{"formula": "L12-ordered CrPt₃", "experimental value": "ordered moment = 2.22 μB (for Cr, 300 K, ordered alloy), ordered moment = 0.27 μB (Cu3Au type, for Pt, ordered state)", "xc": "LAK", "spin moment of chromium [Bohr magnetons]": 3.25, "spin moment of platinum [Bohr magnetons]": 0.24}